When Pt2Sb (Cmc21, no. 36) is calculated with DFT (r2SCAN), the reflectance (λ = 450 nm) is 63 %, the reflectance (λ = 550 nm) is 65 %, the reflectance (λ = 633 nm) is 65 % and the reflectance (λ = 650 nm) is 65 %.
We ran DFT-PBEsol on full-Heusler HfNi2Sn and found that its electron-phonon interaction constant lambda is 0.530 and its conduction-electron mean free path at 300 K is 3.901 nm.
We ran PET-OMAD-S (machine-learned potential) on antiperovskite Mg3NBi and found that its GH is 52.36 GPa, its Hill Young's modulus EH is 127.7 GPa, its second-order elastic constant C11 is 125.5 GPa, its second-order elastic constant C12 is 50.91 GPa, its second-order elastic constant C44 is 65.76 GPa and its largest normal-mode wavenumber at the simulation cell's Brillouin-zone center is 417.0 1/cm.
When InAl2BN4 (P-42m, no. 111) is calculated with optB88-vdW, the V/N is 10.4 Å³ per atom.